{"compound": "SrAlO(BO3)", "space_group": "Pccn", "system": "p-type carriers", "method": "r²SCAN + SOC", "remark": "The holes are so heavy that they may hop rather than move in bands, which the calculation assumes", "600 K Seebeck coefficient when doped to 1e+18 carriers per cubic centimeter [uV/K]": 800, "600 K Seebeck coefficient when doped to 1e+19 carriers per cubic centimeter [uV/K]": 602, "600 K Seebeck coefficient when doped to 1e+20 carriers per cubic centimeter [uV/K]": 403, "600 K Seebeck coefficient when doped to 1e+21 carriers per cubic centimeter [uV/K]": 202}
{"compound": "BaSrMgAs2", "space_group": "Cmc2_1", "system": "n-type carriers", "method": "r²SCAN + SOC", "600 K Seebeck coefficient when doped to 1e+18 carriers per cubic centimeter [uV/K]": -491, "600 K Seebeck coefficient when doped to 1e+19 carriers per cubic centimeter [uV/K]": -296, "600 K Seebeck coefficient when doped to 1e+20 carriers per cubic centimeter [uV/K]": -126, "600 K Seebeck coefficient when doped to 1e+21 carriers per cubic centimeter [uV/K]": -63}
{"compound": "NaGe2N3", "space_group": "Cmc21", "system": "electrons", "method": "HSE06 + SOC", "600 K Seebeck coefficient when doped to 1e+18 carriers per cubic centimeter [uV/K]": -422, "600 K Seebeck coefficient when doped to 1e+19 carriers per cubic centimeter [uV/K]": -230, "600 K Seebeck coefficient when doped to 1e+20 carriers per cubic centimeter [uV/K]": -79}
{"compound": "CuMg2GaS4", "space_group": "I-42m", "system": "n-type carriers", "method": "HSE06 + SOC", "600 K Seebeck coefficient when doped to 1e+18 carriers per cubic centimeter [uV/K]": -404, "600 K Seebeck coefficient when doped to 1e+19 carriers per cubic centimeter [uV/K]": -214, "600 K Seebeck coefficient when doped to 1e+20 carriers per cubic centimeter [uV/K]": -73}
{"compound": "BaSrMgAsP", "space_group": "Cmc2_1", "system": "n-type carriers", "method": "HSE06 + SOC", "600 K Seebeck coefficient when doped to 1e+18 carriers per cubic centimeter [uV/K]": -489, "600 K Seebeck coefficient when doped to 1e+19 carriers per cubic centimeter [uV/K]": -294, "600 K Seebeck coefficient when doped to 1e+20 carriers per cubic centimeter [uV/K]": -123, "600 K Seebeck coefficient when doped to 1e+21 carriers per cubic centimeter [uV/K]": -55}
{"compound": "Zn2Sn3O8", "space_group": "C2/m", "system": "p-type carriers", "method": "r²SCAN + SOC", "600 K Seebeck coefficient when doped to 1e+18 carriers per cubic centimeter [uV/K]": 807, "600 K Seebeck coefficient when doped to 1e+19 carriers per cubic centimeter [uV/K]": 609, "600 K Seebeck coefficient when doped to 1e+20 carriers per cubic centimeter [uV/K]": 411, "600 K Seebeck coefficient when doped to 1e+21 carriers per cubic centimeter [uV/K]": 218}
{"compound": "Ba2NdBiO6", "space_group": "C2/m", "system": "holes", "method": "HSE06", "600 K Seebeck coefficient when doped to 1e+18 carriers per cubic centimeter [uV/K]": 824, "600 K Seebeck coefficient when doped to 1e+19 carriers per cubic centimeter [uV/K]": 626, "600 K Seebeck coefficient when doped to 1e+20 carriers per cubic centimeter [uV/K]": 428, "600 K Seebeck coefficient when doped to 1e+21 carriers per cubic centimeter [uV/K]": 236}
{"compound": "CuScHfS4", "space_group": "Imma", "system": "p-type carriers", "method": "r²SCAN + SOC", "remark": "The undoped crystal's own electrons and holes change the coefficient by 10 μV/K or more up to 10¹⁸ per cm³ at 300 K, up to 10¹⁹ at 600 K and up to 10²⁰ at 900 K, and the second set's often at heavier doping and lower temperature too. Those values, of which some even have their sign reversed, hang on the gap, and on giving electrons and holes the same relaxation time. r2SCAN usually makes a gap too narrow. HSE06 gives these bands a gap of 0.89 eV", "600 K Seebeck coefficient when doped to 1e+18 carriers per cubic centimeter [uV/K]": -24, "600 K Seebeck coefficient when doped to 1e+19 carriers per cubic centimeter [uV/K]": 210, "600 K Seebeck coefficient when doped to 1e+20 carriers per cubic centimeter [uV/K]": 247, "600 K Seebeck coefficient when doped to 1e+21 carriers per cubic centimeter [uV/K]": 96}